{"compound": "monoclinic copper germanium sulphide", "space_group": "Cc, No. 9", "system": "antisite Cu on the Ge sublattice", "method": "r2SCAN with HSE06 band edges", "remark": "further charges may be stable", "charge-state transition level (−/0) referenced to the VBM [eV]": 0.23, "charge-state transition level (−/0) under the CBM [eV]": 0.96, "charge-state transition level (2−/−) referenced to the VBM [eV]": 0.57, "charge-state transition level (2−/−) under the CBM [eV]": 0.62}